L12 Ni3Mn (Pm-3m, No. 221) | MGGAC | total spin moment: 5.58 μB/formula unit
Ni3Ag (Pmm2, No. 25) | WC (remark: another spin order may be lower) | total spin moment: 1.62 μB/formula unit
ZnGa14GeN16 (P-42m, No. 111) | r2SCANh | total spin moment: 0.00 μB/formula unit
SrSbS3 (Cc, No. 9) | r2SCAN+rVV10 | total spin moment: 0.00 μB/formula unit
TaSi (Cmcm, No. 63) | r²SCAN | total spin moment: 0.00 μB/formula unit
CaPtSi3 (Cmm2, No. 35) | r²SCAN | total spin moment: 0.00 μB/formula unit
hollandite-type KRu4O8 | r²SCAN | total spin moment: 0.00 μB/formula unit
CaMgN (C2/m, No. 12) | r²SCAN | total spin moment: 0.1 μB/formula unit
PbMnInCl5 (C2/c) | r2SCAN+U+rVV10 | total spin moment: 0.00 μB/formula unit
La2ZnO4 (Pnma) | r²SCAN | total spin moment: 0.00 μB/formula unit
Ba2Ge (Pnma, No. 62) | r²SCAN | total spin moment: 0.00 μB/formula unit
YCo6Sn6 (Immm, No. 71) | r²SCAN | total spin moment: 0.00 μB/formula unit